Compound	Space group	Theory	Result
hexagonal hafnium technetium boride (HfTc3B2)	P6/mmm	DFT-r2SCAN	ρ 10.55 g/cm^3; signed distance to the hull of all other phases (positive above) 242 meV/atom; energy of cohesion 6.59 eV per atom; DOS(E_F) 0.70 per eV per atom
trigonal sodium zinc scandium oxide (NaZn2ScO4)	P-3m1	DFT-HSE06	ΔE_f -2.24 eV per atom
cubic AgCuAl intermetallic	F-43m	revPBE	ΔE_f 0.14 eV per atom
cubic Na2S	-	DFT-PBEsol	Hill-averaged Poisson ratio 0.241; aggregate compressional wave velocity V_P 5.373 km s⁻¹; polycrystalline transverse sound velocity 3.137 km s⁻¹; Debye temperature derived from elastic moduli 364.5 K